## CaCu6MnTc8O24 (R3)
r²SCAN+U+rVV10 results
remark: the magnetic order is undecided
net moment per formula unit: 1.00 μB

## TbNi2GeP (I4mm)
DFT-r2SCAN results
remark: 4f moments left out
magnetic moment: 0.00 μB per formula unit

## Ta3Ru4Cu (Im-3m)
DFT-r2SCAN results
net magnetic moment: 0.00 μB/formula unit

## Sc2GeSe (I4_1/amd)
DFT-r2SCAN results
magnetic moment: 0.00 μB/formula unit

## TaVO4 (P2_12_12)
r²SCAN+rVV10 results
magnetic moment: 0.00 μB per formula unit

## K2FeSe2O6 (R-3m)
PBE+U results
net moment per formula unit: 0.00 μB

## V2MnSi (Fm-3m)
r²SCAN+rVV10 results
remark: doubtful; another spin order may be lower
total spin moment: 1.71 μB/formula unit

## Tl3VO4 (Imm2)
r²SCAN+rVV10 results
net magnetic moment: 0.00 μB/formula unit

## Li2UN2 (P-3m1)
PBEsol+D4 results
remark: other calculations of this phase find no net moment
net magnetic moment: 1.62 μB per formula unit

## cubic CsK2Sb
HSE06+D3 results
magnetic moment: 0.00 μB per formula unit

## CuAlF6 (R-3)
HISS results
magnetic moment: 2.0 μB/formula unit

## Ba2SrMg2Cu2P4 (P-3m1)
DFT-HSE06 results
net moment: 0.00 μB per formula unit

## HfVO4 (P21/c)
DFT-PBEsol results
total magnetic moment per formula unit: 1.00 μB

## Y12Cu5In (Immm)
DFT-r2SCAN results
net magnetic moment per formula unit: 0.61 μB

## K4Ga3AlO8 (Pca2_1)
DFT-r2SCAN results
net magnetic moment: 0.00 μB per formula unit

## AcCl3 (P6_3/m)
r²SCAN+rVV10 results
net magnetic moment: 0.00 μB per formula unit

## MgCuP (P6_3/mmc)
DFT-r2SCAN results
total spin moment per formula unit: 0.00 μB

## Pb5TeS4 (R-3m)
r²SCAN+rVV10 results
magnetic moment per formula unit: 0.00 μB

## LiZr2PS2 (P63/mmc)
DFT-r2SCAN results
total magnetic moment: 0.00 μB per formula unit

## NaScSi2O6 (C2/c)
DFT-r2SCAN results
total magnetic moment per formula unit: 0.00 μB

## Ca3InSn3 (P-1)
r²SCAN+rVV10 results
magnetic moment: 0.00 μB/formula unit

## Co2Te2O9 (Fdd2)
PBE+U results
remark: another spin order may be lower
magnetic moment per formula unit: 2.70 μB

## LiOH·H2O (P2)
r²SCAN+D4 results
magnetic moment: 0.00 μB/formula unit

## Nb8C (P-3m1)
DFT-r2SCAN results
magnetic moment: 0.00 μB/formula unit

## Sc3RhC4 (Immm)
r²SCAN+rVV10 results
total spin moment: 0.00 μB/formula unit

## AcFeN3 (C2/m)
DFT-r2SCAN results
net moment per formula unit: 0.00 μB

## PbSeO4 (I4_1/a)
DFT-r2SCAN results
magnetic moment: 0.00 μB/formula unit

## BaNiF4 (Cmc2_1)
DFT-HSE06 results
remark: other calculations of this phase find no net moment
net magnetic moment: 2.00 μB per formula unit

## BaBe2O3 (R3)
r²SCAN+rVV10 results
magnetic moment per formula unit: 0.00 μB

## RuO3 (P4_2/m)
DFT-r2SCAN results
net moment: 0.00 μB/formula unit

## Zn3H2Cl4 (C222)
DFT-r2SCAN results
net magnetic moment per formula unit: 0.00 μB

## CoN (P42/mnm)
DFT-r2SCAN results
net magnetic moment per formula unit: 0.00 μB